{"compound": "monoclinic TaLa2NaS3O3", "space_group": "Pc", "method": "r2SCAN+D3(BJ)-ATM", "remark": "doubtful: it includes the strain energy of another functional's geometry", "energy of mixing from NaLa2TaO6 and NaLa2TaS6 in the P21/c structure [meV/atom]": 43.02}